Simulation summary

| Compound | Space group | Theory | r2SCAN-BTE κ_l ∥ a at 300 K [W/mK] | Phonon thermal conductivity along b at 300 K from r²SCAN Boltzmann transport calculations [W/mK] | r2SCAN BTE lattice thermal conductivity along c at 300 K [W/mK] | Phonon MFP at 50% of cumulative κ_L at 300 K from the Boltzmann transport equation with r2SCAN [nm] | Lattice contribution to the thermal conductivity at 300 K (directional average, single isotope per element, r2SCAN + BTE) [W/mK] | Four-phonon contribution to the total scattering rate of heat-carrying phonons at 300 K (BTE, r2SCAN) [%] |
|---|---|---|---|---|---|---|---|---|
| Be1 K4 P2 | R-3m | r²SCAN+rVV10 | 1.74 | 1.74 | 1.51 | 14.7 | 1.67 | 11.9 |
| Al2 Ca1 P2 | P63/mmc | r²SCAN+rVV10 | 19.58 | 19.58 | 12.65 | 42.5 | 17.58 | 6.6 |
| ordered Cd0.8Zn0.2O | R3m | r2SCAN | 7.21 | 7.21 | 4.43 | 18.0 | 6.41 | 21.8 |
| wurtsalt ZnZrN2 | - | r2SCAN | 8.24 | 8.24 | 7.34 | 21.0 | 8.12 | 10.0 |
| Ge1 Te4 Ti1 | Cmc21 | r²SCAN+rVV10 | 6.26 | 0.86 | 2.20 | 33.1 | 3.17 | 8.5 |
| Cu1 O8 Rh1 S2 | C2/m | r2SCAN | 2.12 | 2.59 | 1.06 | 3.0 | 1.95 | 30.3 |
| Ag1 Cd1 Ga1 Te3 | Cm | r²SCAN+rVV10 | 1.42 | 1.88 | 1.47 | 41.5 | 1.61 | 29.6 |
| ordered Cs2CdGe0.5Si0.5Te4 | P-42m | r²SCAN+rVV10 | 0.62 | 0.62 | 1.28 | 13.0 | 0.85 | 10.3 |
| YAsO4 | P21/c | r2SCAN | 3.10 | 3.03 | 3.34 | 11.7 | 3.15 | 6.9 |
| Al1 Cd1 Cu1 S3 | Cm | r2SCAN | 4.94 | 6.93 | 5.09 | 169.8 | 5.80 | 17.7 |
| YAlTeO6 | P-31c | r2SCAN | 12.63 | 12.63 | 9.92 | 46.0 | 11.83 | 2.2 |